DFT results

inverse Heusler Fe2CoSi (F-43m, cubic); HSEsol; unit cell volume 172.4 Å³; number of atoms in the cell 16; volume per atom 10.78 Å³
Mg3Zn3S2Se4 (Cm, monoclinic); MACE-MPA-0 (machine-learned potential); unit cell volume 580.9 Å³; number of formula units Z 2
wurtzite gallium phosphide (P63mc, hexagonal); SevenNet-l3i5+D3(BJ) (machine-learned potential); unit cell volume 80.82 Å³; number of formula units Z 2
tungsten thiotetrachloride (P-1, triclinic); rVV10; unit cell volume (12 atoms) 307.4 Å³
VCoGe (P4/nmm, tetragonal); WC; unit cell volume 85.68 Å³; number of atoms in the cell 6; volume per atom 14.28 Å³
LuAlF6 (Fm-3m); PBEsol+D3(BJ); unit cell volume (32 atoms) 487.4 Å³
W3VS6Se2 (Imm2, orthorhombic); PBE+D3(BJ); unit cell volume 425.1 Å³; number of formula units Z 2
CuAu-ordered GaP0.5As0.5; PBEsol; unit cell volume (4 atoms) 85.35 Å³
Sn2ZrF8 (C2/m, monoclinic); vdW-DF3-opt1; unit cell volume (22 atoms) 368.4 Å³; volume per atom 16.74 Å³
Fe2CoPt3Ni2 (Cmmm, orthorhombic); SevenNet-0 (machine-learned potential); unit cell volume (Z = 2) 205.8 Å³
lithium orthotellurate (R-3, rhombohedral); PBE; unit cell volume (hexagonal axes, 39 atoms) 396.8 Å³
CsCaSb (P4/nmm); PBE; unit cell volume (6 atoms) 265.1 Å³
TlZnGaSe4 (I-4); optB86b-vdW; unit cell volume (Z = 2) 369.0 Å³; volume per atom 26.36 Å³
PdZrF8 (P21); r2SCAN+rVV10; unit cell volume 295.2 Å³; number of formula units Z 2; volume per atom 14.76 Å³
InGa6As7 (R3m, rhombohedral); PBEsol; unit cell volume (hexagonal axes) 986.3 Å³; number of atoms in the cell 42
AlB2-type MgB2 (P6/mmm); OFR2; unit cell volume 28.60 Å³; number of formula units Z 1